Computed values

With r2SCAN meta-GGA, we obtain for intermetallic ScMg2Sn2 in Cmcm, no. 63 a unit cell volume (Z = 4) of 455.0 Å³.
Calculations on SrBiAsO6 in P312, no. 149 with PET-OMAD-S (machine-learned potential) yield a cell volume (9 atoms) of 128.8 Å³.
With rev-vdW-DF2, we obtain for Pb3SnO4 in P4mm a volume of the unit cell of 158.8 Å³ and a number of formula units Z of 1.
With SevenNet-0+D3(BJ) (machine-learned potential), we obtain for In2AlP2As in Cm, no. 8 a volume of the conventional unit cell of 587.4 Å³ and a number of atoms in the cell of 24.
With r2SCAN meta-GGA, we obtain for intermetallic Cs2Rb in P6_3/mmc, no. 194 a unit-cell volume of 682.7 Å³, a number of formula units Z of 2 and a volume per atom of 113.8 Å³.
With r2SCAN+U, we obtain for K3Mo4O12 (potassium molybdenum oxide) in R-3, no. 148 a volume of the unit cell (hexagonal axes) of 2039 Å³, a number of formula units Z of 6 and a volume per atom of 17.89 Å³.
With r2SCAN+rVV10, we obtain for InAl4N5 (indium aluminum nitride) in Cmc2_1, no. 36 a volume of the unit cell of 449.2 Å³ and a number of atoms in the cell of 40.
Calculations on ZnCdGa4O8 in F-43m with DFT (PBEsol) yield a cell volume V (56 atoms) of 614.8 Å³ and a volume per atom of 10.98 Å³.